Computed values

When MnCa2Br6 (space group P-31m, #162) is calculated with r²SCAN+U+rVV10, the unit cell volume is 274.1 Å³, the number of formula units Z is 1 and the volume per atom is 30.45 Å³.

We ran r²SCAN-L on LaAs2O4I (space group P4/mmm, #123) and found that its unit cell volume is 133.9 Å³ and its number of atoms in the cell is 8.

We ran LDA on Sr2LiNSe (space group P4/mmm, #123) and found that its unit cell volume (Z = 1) is 102.6 Å³.

When Ti3ZrC2 (space group R-3m, #166) is calculated with r2SCAN, the unit cell volume (hexagonal axes) is 518.0 Å³ and the number of formula units Z is 6.

When CuLi2I3 (space group Cmc2_1, #36) is calculated with r²SCAN+rVV10, the unit cell volume is 723.4 Å³ and the number of formula units Z is 4.

We ran PBEsol on CsBiO3 (space group Pm-3m) and found that its unit cell volume (Z = 1) is 81.82 Å³ and its volume per atom is 16.36 Å³.

We ran vdW-DF3-opt2 on cubic CoSe2 (space group Pa-3) and found that its unit cell volume is 194.2 Å³, its number of atoms in the cell is 12 and its volume per atom is 16.18 Å³.

When Cd2HgSe3 (space group Cm) is calculated with HISS+SOC, the unit cell volume (Z = 2) is 341.8 Å³.

We ran r2SCAN on AgCs2GaF6 (space group P-3m1) and found that its unit cell volume is 204.0 Å³ and its number of atoms in the cell is 10.

When MoTa2ZrSi2 (space group Cm, #8) is calculated with MACE-MPA-0 (machine-learned potential), the unit cell volume is 195.1 Å³, the number of atoms in the cell is 12 and the volume per atom is 16.26 Å³.

When AlInO3 (space group R32, #155) is calculated with r2SCAN, the unit cell volume (hexagonal axes) is 316.8 Å³ and the number of atoms in the cell is 30.

When CaHf3N4 (space group R-3m) is calculated with r2SCAN, the unit cell volume (hexagonal axes, Z = 3) is 293.5 Å³.

When NaSb (space group P2_1/c, #14) is calculated with r2SCAN, the unit cell volume is 477.3 Å³ and the number of atoms in the cell is 16.

We ran PBE on O3-NaScO2 (space group R-3m) and found that its unit cell volume (hexagonal axes, 12 atoms) is 143.5 Å³.

We ran LDA on NbHf2TiO8 (space group Cmm2, #35) and found that its unit cell volume is 275.0 Å³, its number of formula units Z is 2 and its volume per atom is 11.46 Å³.

When WZn2MgAs4 (space group I-42m, #121) is calculated with vdW-DF2, the unit cell volume (Z = 2) is 424.5 Å³.

When nickel(II) selenate (NiSeO4) (space group Cmcm, #63) is calculated with r²SCAN+U+rVV10, the unit cell volume is 275.3 Å³ and the number of formula units Z is 4.

We ran MACE-MPA-0 (machine-learned potential) on Al2La8Ge (space group C2/m, #12) and found that its unit cell volume (22 atoms) is 682.6 Å³.

We ran PBEsol on B19 IrMo (space group Pmma, #51) and found that its unit cell volume is 58.16 Å³, its number of formula units Z is 2 and its volume per atom is 14.54 Å³.

We ran r²SCAN+rVV10 on InSi6Te8 (space group R-3, #148) and found that its unit cell volume (hexagonal axes) is 1343 Å³ and its number of formula units Z is 3.

When wurtzite aluminium antimonide (space group P6_3mc, #186) is calculated with PBE, the unit cell volume (4 atoms) is 121.0 Å³.

When spinel magnesium thioaluminate is calculated with PW91, the unit cell volume is 1073 Å³ and the number of atoms in the cell is 56.

When NbCr3Cu2O8 (space group P6_3mc, #186) is calculated with PBE+U, the unit cell volume is 310.8 Å³, the number of formula units Z is 2 and the volume per atom is 11.10 Å³.

We ran r2SCAN on Fe10Re2Dy (space group Immm, #71) and found that its unit cell volume (26 atoms) is 347.4 Å³.